In(101)/1L HfSe2 junction by r2SCAN+rVV10 with HSE06 band edges (remark: this method failed a lab check: a barrier's change between two contacts, against spectra) -> electron barrier height 0.182 eV, hole barrier height 0.954 eV
monoclinic Li2SrTe4U (P2/m) by r2SCAN+rVV10 -> ΔHf -1.27 eV atom⁻¹
orthorhombic Ba3LaMn2O8 (Amm2) by HSE06 -> calculated energy gap for one spin direction 4.13 eV
tetragonal Cu3MnNi3 (I4mm) by MACE-MPA-0 (machine-learned potential) -> lowest zone-center optical phonon frequency (negative if imaginary) 84.93 cm⁻¹